Simulation summary

With PBE, we obtain for TiZrSiGe (No. 6) a cell volume V (8 atoms) of 137.0 Å³ and a volume per atom of 17.13 Å³. Calculations on Nb2Rh intermetallic (No. 140) with r²SCAN yield a cell volume V of 205.0 Å³ and a number of atoms in the cell of 12. With PBEsol, we obtain for copper aluminum telluride (CuAlTe2) (No. 122) a cell volume V (16 atoms) of 429.8 Å³. With MACE-MPA-0 (machine-learned potential), we obtain for CdZn2O3 (Fmmm) a cell volume V (24 atoms) of 275.1 Å³. Calculations on NbTa3 intermetallic (No. 131) with PET-MAD-S 1.6 (machine-learned potential) yield a cell volume V of 147.8 Å³ and a number of atoms in the cell of 8. With r2SCAN+rVV10, we obtain for CdGeTeO6 (No. 149) a cell volume V of 106.4 Å³, a number of formula units Z of 1 and a volume per atom of 11.82 Å³. With r²SCAN, we obtain for gallium hafnium nitride (GaHfN2) (No. 10) a cell volume V (Z = 20) of 968.0 Å³. With PBE, we obtain for tantalum vanadium nitride (Ta2VN3) (No. 187) a cell volume V of 61.54 Å³ and a number of formula units Z of 1. With GFN1-xTB (tight binding), we obtain for Si2Ge3C (No. 44) a cell volume V (Z = 2) of 233.7 Å³. With PET-OMAD-S (machine-learned potential), we obtain for B3C6PN2 (No. 1) a cell volume V of 79.24 Å³ and a number of atoms in the cell of 12. With PBE, we obtain for CoAsS (No. 31) a cell volume V (Z = 2) of 89.46 Å³ and a volume per atom of 14.91 Å³. Calculations on strontium cobalt oxide (Sr2CoO4) (No. 40) with r2SCAN+U yield a cell volume V of 435.1 Å³, a number of formula units Z of 4 and a volume per atom of 15.54 Å³. Calculations on VSi2O2N2 (P-3m1) with r2SCAN+rVV10 yield a cell volume V (Z = 1) of 70.91 Å³. Calculations on cobalt tin germanide (Co2Sn2Ge) (No. 164) with rMS-RPBEl yield a cell volume V (5 atoms) of 80.89 Å³. Calculations on niobium zirconium carbide (NbZr2C) (No. 63) with HSE06 yield a cell volume V of 265.5 Å³ and a number of formula units Z of 4. With r2SCAN+rVV10, we obtain for NiMnSTe (No. 160) a cell volume V (hexagonal axes, 12 atoms) of 245.3 Å³ and a volume per atom of 20.44 Å³. Calculations on sodium indium oxide (NaInO2) (No. 166) with PBEsol yield a cell volume V (hexagonal axes) of 149.5 Å³ and a number of formula units Z of 3. With r²SCAN, we obtain for BeSiBiSb (No. 9) a cell volume V (Z = 4) of 413.7 Å³ and a volume per atom of 25.86 Å³. With r²SCAN, we obtain for scandium indium plutonium oxide (Sc2InPuO8) (No. 65) a cell volume V (24 atoms) of 305.8 Å³. With SCAN+rVV10, we obtain for GaAlZnSe3Te (No. 1) (remark: doubtful: the cell isn't fully relaxed) a cell volume V (Z = 1) of 177.7 Å³. Calculations on RbCsC2O4 (No. 14) with r2SCAN+rVV10 yield a cell volume V (32 atoms) of 566.4 Å³ and a volume per atom of 17.70 Å³. With r2SCAN+rVV10, we obtain for CaB2C2 (No. 140) a cell volume V (Z = 4) of 209.4 Å³ and a volume per atom of 10.47 Å³. Calculations on tantalum tungsten arsenide (TaWAs2) (No. 44) with HISS yield a cell volume V (Z = 4) of 261.0 Å³. Calculations on thallium bromide (TlBr3) (No. 66) with r²SCAN yield a cell volume V (64 atoms) of 2218 Å³.